DFT results

BaAg2SiTe3Se (P1) by r2SCAN+rVV10 → hole effective mass m_h* at 26° to the [111] axis 0.24 m₀, hole effective mass m_h* at 2° to the [1−11] axis 0.31 m₀, hole effective mass m_h* at 21° to the [10−1] axis 0.51 m₀